Q: What does HSE06 give for Li6NCl3 [P-3m1]?
A: The unit-cell volume is 141.0 Å³, the number of atoms in the cell is 10 and the volume per atom is 14.10 Å³.

Task: estimate the r²SCAN+rVV10 result for LiCaB₃As [I4/mmm, #139].
Answer: unit-cell volume (Z = 4) 326.9 Å³ and volume per atom 13.62 Å³

Q: What does PET-OMAD-S (machine-learned potential) give for Mg₂Cd₃Se₅ [I4̄m2, #119]?
A: The unit-cell volume is 546.7 Å³ and the number of formula units Z is 2.

Task: estimate the r2SCAN result for RhAgNiAl₅ [P3m1, #156].
Answer: unit-cell volume 120.7 Å³ and number of atoms in the cell 8

Task: estimate the r²SCAN+rVV10 result for Mg₃BeTe₄ [P4̄3m, #215].
Answer: unit-cell volume 243.3 Å³, number of formula units Z 1 and volume per atom 30.41 Å³

Q: What does rev-vdW-DF2 give for GeBiSbSe₄ [Cm, #8]?
A: The unit-cell volume is 373.5 Å³ and the number of atoms in the cell is 14.

Q: What does rev-vdW-DF2 give for hexagonal Laves phase ScFe₂ [P6₃/mmc, #194]?
A: The unit-cell volume (Z = 4) is 162.8 Å³.

Q: What does r2SCAN give for alpha-magnesium bismuthide [P3̄m1, #164]?
A: The unit-cell volume is 139.6 Å³ and the number of formula units Z is 1.

Task: estimate the r2SCAN result for La₂Zr₂O₅SeS [I4mm, #107].
Answer: unit-cell volume (Z = 2) 405.5 Å³

Task: estimate the PET-OMAD-S (machine-learned potential) result for NaScSe2 [R-3m].
Answer: unit-cell volume (hexagonal axes, 12 atoms) 269.5 Å³

Q: What does r2SCAN give for Tl₃Bi₂Mn₂Cl₁₃ [P1, #1]?
A: The unit-cell volume is 614.4 Å³ and the number of formula units Z is 1.

Task: estimate the r2SCAN result for CsRh₁₀Al₈Te₂ [Amm2, #38].
Answer: unit-cell volume 724.9 Å³, number of formula units Z 2 and volume per atom 17.26 Å³

Task: estimate the MACE-MPA-0 (machine-learned potential) result for Sc2TiBiO6 [R3].
Answer: unit-cell volume (hexagonal axes) 382.3 Å³ and number of formula units Z 3

Q: What does r²SCAN+rVV10 give for ordered Na₀.₈Li₀.₂Bi [P4/mmm, #123]?
A: The unit-cell volume is 268.7 Å³, the number of atoms in the cell is 10 and the volume per atom is 26.87 Å³.

Task: estimate the r2SCAN result for La₂Rh₅SnB₂ [P4/mbm, #127].
Answer: unit-cell volume 316.6 Å³ and number of atoms in the cell 20

Q: What does N12 give for BaCd₂S₃ [Immm, #71]?
A: The unit-cell volume (Z = 2) is 285.9 Å³ and the volume per atom is 23.83 Å³.

Task: estimate the r²SCAN+rVV10 result for BaBeAlI₇ [P1, #1].
Answer: unit-cell volume (Z = 2) 834.8 Å³

Q: What does PBEsol give for RbGdSe₂ [R3̄m, #166]?
A: The unit-cell volume (hexagonal axes, 12 atoms) is 363.0 Å³.

Task: estimate the BEEF-vdW result for kagome-staircase nickel orthovanadate.
Answer: unit-cell volume (52 atoms) 574.6 Å³ and volume per atom 11.05 Å³

Task: estimate the PBEsol+D3 result for defect chalcopyrite cadmium gallium selenide.
Answer: unit-cell volume 341.9 Å³ and number of formula units Z 2

Task: estimate the r²SCAN+rVV10 result for Cs₂PbF₆ [P6₃mc, #186].
Answer: unit-cell volume (18 atoms) 357.3 Å³

Q: What does MACE-MPA-0 (machine-learned potential) give for SrNbO₂S [P4/mmm, #123]?
A: The unit-cell volume (5 atoms) is 83.30 Å³.

Q: What does SevenNet-l3i5 (machine-learned potential) give for Co₃Ni [I4/mmm, #139]?
A: The unit-cell volume (Z = 2) is 87.13 Å³.

Task: estimate the r2SCAN result for Ba₃Te₂O₉ [P6₃/mmc, #194].
Answer: unit-cell volume (28 atoms) 429.8 Å³ and volume per atom 15.35 Å³